Computed values

[hybrid DFT (HSE06)] Rb4CuGe2O7 in P-1: magnitude of the largest Cu magnetic moment within atomic spheres = 0.70 μ_B
[Boltzmann equation in r2SCAN] Cd2OTe in No. 122 (remark: without scattering by electrons): κ_L anisotropy (max/min) at 300 K from the r²SCAN phonon BTE = 1.04, smallest principal value of the lattice thermal conductivity tensor at 300 K from the Boltzmann transport equation with r²SCAN = 2.34 W/m-K, isotropic average of the lattice thermal conductivity at 300 K at the r2SCAN level = 2.4 W/m-K
[r2SCAN+rVV10] BiMg2I in No. 122, (101) face: surface energy = 0.33 J m-2
[DFT (r2SCAN)] FeSmSi in No. 129: worst-axis ρ_0λ = 35.6 ×10⁻¹⁶ Ω m²
[r2SCAN+rVV10] C18F16 in P-1: E above hull = 340 meV/atom, cohesion energy = 5.36 eV/atom, theoretical density = 2.15 g/cm³
[DFT (LDA)] ZrMnF6 in No. 148, using the MnVF6 cell parameters: highest spin moment of any atom = 4.817 μ_B
[hybrid DFT (HSE06)] Ag2TiHf in No. 99 (remark: without LO-TO splitting): highest optical phonon frequency at Γ = 254 1/cm
[hybrid DFT (HSE06)] NiFe in No. 164: calculated band gap = 0.00 eV